KCuC2 (P42/mmc) by r²SCAN => electron Frohlich coupling 1.94, electron polaron binding 35 meV, electron polaron mass 0.56 m_e, mean longitudinal polar phonon 18 meV
IrN2 (P21/c), Hf substituting for Ir, 1 in 16 by HSE06 => calculated widest gap near the Fermi level 0.690 eV, calculated gap between filled and empty levels 0.000 eV
rock-salt CdS (Fm-3m), Ni on Cd's site, in the growth that favours it most by r2SCAN with HSE06 band edges => formation energy with Fermi level in mid gap 0.62 eV
ZnCN2 (R-3m) by r²SCAN => rms displacement at 298 K (Zn, c) 0.085 Å, rms displacement at 298 K (Zn, perpendicular to c) 0.094 Å, rms displacement at 298 K (C, c) 0.069 Å, rms displacement at 298 K (C, perpendicular to c) 0.091 Å, rms displacement at 298 K (N, c) 0.072 Å, rms displacement at 298 K (N, perpendicular to c) 0.107 Å